First-principles data

3C-SiC [F-43m] by OFR2 → formation enthalpy -0.3 eV/atom [expt.: formation enthalpy -65.3 kJ/mol (cubic, beta, 298.15 K)]
PaBiBa2O6 [Fm-3m] by r2SCAN shifted to the HSE06 gap + SOC → RI (long-wavelength limit) 2.11, high-frequency dielectric constant 4.46, n(589 nm) 2.18, V-number 22, threshold energy for direct absorption of 1 per micrometer 4.02 eV, calculated onset energy in excess of the band gap E_g 0.52 eV
Ag4Mg2YLa [R-3m] by r²SCAN (remark: metallic, and in good metals electrons carry most of the heat) → electronic heat conductivity λ_e at 300 K by the Wiedemann–Franz–Lorenz law 19 W/(m·K), Pugh ratio (K/G) 3.80, longitudinal elastic wave velocity (v_l) 3.52 km/s, sound velocity v_T (shear mode) 1.55 km/s, average sound speed v_avg 1.75 km/s, Debye temperature T_D 185 K, amorphous limit of the lattice thermal conductivity 0.46 W/(m·K)
Ag4SeF2 [I4/mmm], keeping the Ag4SF2 lattice by HSE06+D3 → calculated energy band gap 1.9 eV
Ni5MnGe [P4/mmm] by r²SCAN → Ni–Ge nearest-neighbor distance 2.35 angstrom, Mn–Ni nearest-neighbor distance 2.51 angstrom, shortest Ni–Ni distance 2.51 angstrom
Mn3FeGe2 [Ibam] by PBEsol+DMFT at 600 K with a fixed double counting → magnetic-ion character at the poorer band edge in DMFT, set to 0 if gapless or if a wide band determines the gap 0.00 %
Na5(IO3)4F·2H2O [I4] by r2SCAN+rVV10 → formation enthalpy -1.1 eV/atom
AlB2P3 [P3m1], at a pressure of 4 GPa by r²SCAN → calculated energy band gap 0.3 eV
InMg3Ba2 [R-3m] by r²SCAN → color coordinate L* 80, CIELAB red-green coordinate a* 1, CIELAB b* (+ yellow, − blue) 8, C*_ab 8
AlAm3S6 [Cmc21] by HSE06 → calculated smallest direct gap 1.66 eV
GaIn2La [P4/mmm] by r²SCAN → DOS at E_F 0.53 per eV per atom
Ni4W [I4/m], neutral missing W atom (VW), W-rich conditions by r²SCAN → unrelaxed defect formation energy 3.51 eV
Na3Cr2PaTe6 [C2/m] by r2SCAN+rVV10 → Cr 3d orbital occupancy per atom 4.8, chromium 3d band centre (filled states only, Fermi level at zero) -2.29 eV, Pa 6d orbital occupancy per atom 2.7, Pa 5f orbital occupancy per atom 1.9, protactinium 5f band centre (filled states only, Fermi level at zero) -1.21 eV, Te 5s orbital occupancy per atom 1.7
InGaZnO4 (IGZO) [P2/m], complex of a missing Ga atom and Al on the Zn site (VGa–AlZn), atomically ordered alloy by r²SCAN (remark: Al_Zn–v_Ga(-2) can rearrange into a lower defect; Al_Zn–v_Ga can rearrange into a lower defect; v_Ga can rearrange into a lower defect) → pair binding energy for Al_Zn^+1 + V_Ga^-3 → (Al_Zn–V_Ga)^-2 (energy released on pairing) 1.39 eV
ScY3Sb2 [Immm] by r2SCAN+rVV10 → unscreened plasma frequency 2.84 eV, Fermi-surface rms average of v_F 3.03 ×10⁵ m/s, ρλ 20.6 ×10⁻¹⁶ Ω m², ħω_p,min 2.22 eV, plasma frequency along the direction where it is highest 3.30 eV, ρ_0λ along the best axis 15.6 ×10⁻¹⁶ Ω m²
CuAg3S3 [P21/m], (001) surface by r²SCAN → workfunction 5.6 eV